compound; space group; theory; remark; result
LiRb2Sb; F-43m; DFT (PBEsol); -; conventional cell volume (16 atoms) 524.9 Å³
AuLa2LiO2Se2; P-4m2; MACE-MPA-0 (machine-learned potential); -; "conventional cell volume 155.3 Å³; number of formula units Z 1"
MoOI3Cl; Cm; rev-vdW-DF2; -; "conventional cell volume 339.6 Å³; number of atoms in the cell 12; volume per atom 28.30 Å³"
CrFO; Pmmn; r2SCAN+rVV10; -; conventional cell volume (6 atoms) 64.02 Å³
LiZnSb; P4/nmm; DFT (r2SCAN); -; "conventional cell volume 125.6 Å³; number of atoms in the cell 6"
Co2Ge2Y; I4/mmm; DFT (PBE); -; conventional cell volume (Z = 2) 159.1 Å³
CsMnSb; P4/nmm; PET-OMat-S (machine-learned potential); -; "conventional cell volume 214.2 Å³; number of atoms in the cell 6"
FeMn3Sc2; Cmcm; DFT (r2SCAN); -; "conventional cell volume (Z = 4) 383.5 Å³; volume per atom 15.98 Å³"
Bi6CdO20P4; P-1; DFT (r2SCAN); -; conventional cell volume (31 atoms) 417.3 Å³
cesium graphite; P6/mmm; SevenNet-l3i5 (machine-learned potential); -; "conventional cell volume (Z = 1) 130.9 Å³; volume per atom 14.54 Å³"
AlCuZr2; Pmmm; DFT (LDA); -; "conventional cell volume (Z = 1) 68.38 Å³; volume per atom 17.09 Å³"
Ni3PtSi4; P4mm; PET-OMat-S (machine-learned potential); -; conventional cell volume (8 atoms) 99.83 Å³
C7Si6Sn; I-4m2; DFT (PBE); -; conventional cell volume (28 atoms) 314.5 Å³
Nb2PdSe6; C2/m; r2SCAN+rVV10; -; "conventional cell volume 399.7 Å³; number of atoms in the cell 18"
Al5Mn8V11; P4/mmm; DFT (r2SCAN); -; conventional cell volume (24 atoms) 331.9 Å³
CsIrO2; R-3m; DFT (PBEsol); -; "conventional cell volume (hexagonal axes) 175.0 Å³; number of atoms in the cell 12"
Pd7PtRu; Imm2; vdW-DF2; doubtful: the cells may be in different spin or electronic states, so their differences needn't come from the stated change; "conventional cell volume 304.3 Å³; number of atoms in the cell 18"
AlB2-type zirconium diboride; P6/mmm; WC; -; "conventional cell volume (3 atoms) 30.39 Å³; volume per atom 10.13 Å³"
Ir2Te3; Pbcn; DFT (r2SCAN); -; "conventional cell volume 450.0 Å³; number of atoms in the cell 20"
Cd3BiSbAs2; P-6m2; PET-OMat-S (machine-learned potential); -; "conventional cell volume 246.2 Å³; number of atoms in the cell 7; volume per atom 35.16 Å³"
AsFe2NSr; Cmcm; DFT (PBEsol); -; conventional cell volume (20 atoms) 275.9 Å³
VPd2Au; R-3m; hybrid DFT (HSE06); -; conventional cell volume (hexagonal axes, Z = 3) 180.5 Å³
MnNiO5Si; C2/c; r2SCAN+U; -; "conventional cell volume 336.3 Å³; number of formula units Z 4"
ScHf6N; C2/c; DFT (r2SCAN); -; conventional cell volume (Z = 4) 642.6 Å³
Hf2N4TaZr; P3m1; r2SCAN+SOC; -; conventional cell volume (Z = 1) 91.30 Å³
As2CdTe4; R-3m; DFT (r2SCAN); -; "conventional cell volume (hexagonal axes) 612.8 Å³; number of formula units Z 3; volume per atom 29.18 Å³"
tin monoxide; Cmce; rev-vdW-DF2; -; conventional cell volume (Z = 8) 287.6 Å³
FePtTe4; P2/m; DFT (PBEsol); -; "conventional cell volume 138.8 Å³; number of atoms in the cell 6; volume per atom 23.14 Å³"
FeTlO3; R-3; DFT (PBEsol); doubtful: it relaxed to a cell whose proportions differ from the given one's by over 8%; "conventional cell volume (hexagonal axes) 415.2 Å³; number of formula units Z 6; volume per atom 13.84 Å³"
calcium zirconate; P3m1; MACE-MPA-0 (machine-learned potential); -; conventional cell volume (Z = 1) 64.83 Å³
In2B2N3P; R3m; rev-vdW-DF2; -; "conventional cell volume (hexagonal axes) 283.0 Å³; number of formula units Z 3; volume per atom 11.79 Å³"
IrNi4RuSi6; Pmm2; SevenNet-l3i5 (machine-learned potential); -; "conventional cell volume (Z = 1) 147.2 Å³; volume per atom 12.27 Å³"